[r2SCAN] Sr2PtAg3 (Cm): E_hull = 37 meV atom⁻¹, cohesive energy per atom = 3.40 eV per atom, density of states at the Fermi level = 0.32 per eV per atom, band-structure Sommerfeld coefficient γ_band = 4.50 mJ/(mol K²), D_calc = 7.90 g/cm^3, energy of formation including the spin-orbit interaction = -0.406 eV per atom
[r2SCAN] BaBiLaO6Sr (Pc, #7): molar heat capacity at constant volume at 50 K = 53 J/(mol K), molar heat capacity at constant volume at 100 K = 113 J/(mol K), molar heat capacity at constant volume at 200 K = 182 J/(mol K), molar heat capacity at constant volume at 298 K = 212 J/(mol K), molar heat capacity at constant volume at 600 K = 239 J/(mol K), molar heat capacity at constant volume at 1000 K = 245 J/(mol K)
[PBEsol+DMFT] fct CoPt, shear strain of +2.25% between the [100] and [001] directions: electronic specific heat coefficient = 45.22 mJ/(mol K²)
[PBEsol+DMFT] CoSnY (Pnma, #62): electronic specific heat coefficient = 7.779 mJ/(mol K²)
[r2SCAN+rVV10] Lu2MnSe4 (Fd-3m): phonon contribution to the entropy (T = 50 K) = 39.2 J/(mol K), phonon contribution to the entropy (T = 100 K) = 107.1 J/(mol K), phonon contribution to the entropy (T = 200 K) = 208.6 J/(mol K), phonon contribution to the entropy (T = 298 K) = 273.7 J/(mol K), phonon contribution to the entropy (T = 600 K) = 393.4 J/(mol K), phonon contribution to the entropy (T = 1000 K) = 482.3 J/(mol K)
[r2SCAN] TaNbVRh (P4mm): E_hull = 53 meV atom⁻¹, cohesive energy per atom = 6.42 eV per atom, density of states at the Fermi level = 0.70 per eV per atom, band-structure Sommerfeld coefficient γ_band = 6.64 mJ/(mol K²), D_calc = 11.31 g/cm^3, energy of formation including the spin-orbit interaction = -0.300 eV per atom
[r2SCAN+rVV10] Ag2BaSe2 (Pnma, #62): molar heat capacity at constant volume at 50 K = 69.0 J/(mol K), molar heat capacity at constant volume at 100 K = 103.5 J/(mol K), molar heat capacity at constant volume at 200 K = 118.5 J/(mol K), molar heat capacity at constant volume at 298 K = 122.0 J/(mol K), molar heat capacity at constant volume at 600 K = 124.0 J/(mol K), molar heat capacity at constant volume at 1000 K = 124.5 J/(mol K)
[r2SCAN] Pt2Y3 (P4/mbm, #127): E_hull = 31 meV atom⁻¹, cohesive energy per atom = 5.85 eV per atom, density of states at the Fermi level = 0.54 per eV per atom, band-structure Sommerfeld coefficient γ_band = 6.35 mJ/(mol K²), D_calc = 9.18 g/cm^3, energy of formation including the spin-orbit interaction = -1.091 eV per atom
[r2SCAN] Rh9RuV2 (P4/mmm, #123): E_hull = 39 meV atom⁻¹, cohesive energy per atom = 5.63 eV per atom, density of states at the Fermi level = 0.78 per eV per atom, band-structure Sommerfeld coefficient γ_band = 22.2 mJ/(mol K²), D_calc = 11.54 g/cm^3
[r2SCAN+rVV10] Br8CaKPu2 (P2/m, #10): E_hull = 49 meV atom⁻¹, cohesive energy per atom = 3.87 eV per atom, density of states at the Fermi level = 0.43 per eV per atom, band-structure Sommerfeld coefficient γ_band = 12.2 mJ/(mol K²), D_calc = 4.73 g/cm^3, energy of formation including the spin-orbit interaction = -1.954 eV per atom
[r2SCAN] FePd12Ti3 (P-6m2, #187): E_hull = 2 meV atom⁻¹, cohesive energy per atom = 4.78 eV per atom, density of states at the Fermi level = 0.15 per eV per atom, band-structure Sommerfeld coefficient γ_band = 5.8 mJ/(mol K²), D_calc = 10.44 g/cm^3
[r2SCAN+rVV10] GeLa5Te4 (I4/m, #87): E_hull = 7 meV atom⁻¹, cohesive energy per atom = 5.26 eV per atom, density of states at the Fermi level = 0.53 per eV per atom, band-structure Sommerfeld coefficient γ_band = 12.5 mJ/(mol K²), D_calc = 6.39 g/cm^3, energy of formation including the spin-orbit interaction = -1.730 eV per atom
[a learned potential, harmonic, on a structure that the potential relaxed and DFT didn't] chalcopyrite MgP2Si: ω_upper/ω_lower of the lowest phonon gap (MLIP, 1 if none) = 1.13, vibrational zero-point energy calculated with a machine learning force field = 56.1 meV atom⁻¹, vibrational entropy at 298 K from a machine-learning potential = 86.0 J/(mol K)
[r2SCAN] CCoTi (P-62m, #189): E_hull = 220 meV atom⁻¹, cohesive energy per atom = 6.11 eV per atom, density of states at the Fermi level = 0.30 per eV per atom, band-structure Sommerfeld coefficient γ_band = 2.10 mJ/(mol K²), D_calc = 6.87 g/cm^3
[PBEsol] BiGa4Sb3 (P-43m, #215): isotropically averaged linear thermal expansion coefficient (TEC) at 300 K = 6.164 10⁻⁶/K, Grüneisen parameter at 300 K = 0.671, Cp (300 K) = 192.08 J/(mol K), third-law entropy at 298.15 K = 325.52 J/(mol K)
[r2SCAN] AlGaTe3 (R32, #155): lowest ω_opt(Γ) (< 0 if imaginary) = 40.09 cm^-1, isotropically averaged linear thermal expansion coefficient (TEC) at 300 K = 14.47 10⁻⁶/K, Grüneisen parameter at 300 K = 1.650, Cp (300 K) = 123.00 J/(mol K), third-law entropy at 298.15 K = 204.70 J/(mol K)
[r2SCAN] F6PdZr (R-3, #148): phonon contribution to the entropy (T = 50 K) = 23.2 J/(mol K), phonon contribution to the entropy (T = 100 K) = 70.4 J/(mol K), phonon contribution to the entropy (T = 200 K) = 155.2 J/(mol K), phonon contribution to the entropy (T = 298 K) = 219.2 J/(mol K), phonon contribution to the entropy (T = 600 K) = 346.4 J/(mol K), phonon contribution to the entropy (T = 1000 K) = 445.6 J/(mol K)
[PBEsol+DMFT] CrTa2 (I4/mmm, #139): electronic specific heat coefficient = 9.681 mJ/(mol K²)
[r2SCAN] Bi6La4Rh7 (Im-3m, #229): E_hull = 16 meV atom⁻¹, cohesive energy per atom = 4.64 eV per atom, density of states at the Fermi level = 0.61 per eV per atom, band-structure Sommerfeld coefficient γ_band = 24.6 mJ/(mol K²), D_calc = 10.94 g/cm^3, energy of formation including the spin-orbit interaction = -0.625 eV per atom
[r2SCAN+rVV10] amorphous La40Sr36Zr24 oxide (remark: a learned potential made the glass): vibrational entropy at 300 K = 3.04 k_B per atom, ZPE = 52.0 meV atom⁻¹
[r2SCAN] Ca2Cu3ZnSn4 (P-4m2): E_hull = 36 meV atom⁻¹, cohesive energy per atom = 3.36 eV per atom, density of states at the Fermi level = 0.32 per eV per atom, band-structure Sommerfeld coefficient γ_band = 7.6 mJ/(mol K²), D_calc = 6.30 g/cm^3, energy of formation including the spin-orbit interaction = -0.323 eV per atom
[PBEsol+DMFT] BaCo4P4Y(101) surface (P4/mmm, #123), 3.5 Å thick layer: electronic specific heat coefficient = 66.42 mJ/(mol K²)
[r2SCAN+rVV10] La8As3P4 (C2/m): E_hull = 20 meV atom⁻¹, cohesive energy per atom = 5.51 eV per atom, density of states at the Fermi level = 0.39 per eV per atom, band-structure Sommerfeld coefficient γ_band = 14.0 mJ/(mol K²), D_calc = 5.42 g/cm^3
[r2SCAN] Ag4Cl7Li (Cm, #8): E_hull = 47 meV atom⁻¹, cohesive energy per atom = 2.65 eV per atom, density of states at the Fermi level = 0.57 per eV per atom, band-structure Sommerfeld coefficient γ_band = 16.1 mJ/(mol K²), D_calc = 4.22 g/cm^3